Ti3V3Au2 (space group R32) was studied in r2SCAN meta-GGA, where its DOS at EF with SOC equals 0.49 per eV per atom.
Within r2SCAN+U, Ag2NiNpO6 (space group R-3) is found to have a maximum ρλ over the transport axes of 94.6 ×10⁻¹⁶ Ω m² and a current spin polarization of 100 %.
a (10-4)-oriented KYGeS4 surface (space group P21) (top layer K (out of K2Y2), then S, a half layer of K2Y2, Ge, 3 S, S, 3 S, Ge, KY2 (out of K2Y2) and Ge) was studied in r2SCAN+rVV10, where its calculated electronic band gap of the surface equals 2.56 eV.
Within r2SCAN meta-GGA, Hf4N5 (space group I4/m) is found to have a Hf 5d partial density of states at the Fermi level per eV per Hf atom of 0.27 and a N 2p partial density of states at the Fermi level per eV per N atom of 0.066.
Within r2SCAN shifted to the HSE06 gap, TlAgO(SeO4) (space group C2/c) is found to have a refractive index at 589 nm normal to the bc plane of 1.95, a n (E ∥ c, λ = 589 nm) of 2.13 and an index of refraction for b-polarized light (589 nm) of 2.31.
Within HSE12s, BiSbO4 (bismuth antimonate) (space group Cmmm) is found to have a calculated energy gap of 2.1 eV.
Y6CuAg5 (space group Immm) was studied in r2SCAN meta-GGA, where its bulk modulus B equals 72 GPa.
Within HSE06 hybrid DFT, CuAlF4 (space group P21/c) is found to have a calculated energy gap of 3.9 eV.
TiPd2Pt (space group Cmcm) was studied in r2SCAN meta-GGA, where its V/N equals 15 A^3/atom.
Within r2SCAN+rVV10, amorphous Ge31Se69 (remark: a learned potential made the glass; its conductivities tend to be high) is found to have a 300 K min. thermal conductivity (Cahill-Pohl) of 0.26 W/m·K, a high-temperature limit of the Cahill-Pohl minimum thermal conductivity of 0.26 W/m·K, a longitudinal acoustic velocity of 2.19 km s⁻¹ and a transverse speed of sound of 1.21 km s⁻¹.
Within r2SCAN meta-GGA, Y4N2SeS2 (space group C2/m) is found to have a b-axis electron effective mass of 0.48 m_0, an electron mass 19° off the a-axis of 1.8 m_0 and an electron effective mass along a direction 19° from the reciprocal axis c* of 4.8 m_0.
a (0001)-oriented HfRu3Ga2 surface (space group P-3m1) (top layer a half layer of Ru, then Ga) was studied in r2SCAN meta-GGA, where its displacement of surface ruthenium atoms away from the middle of the slab equals -0.24 Å.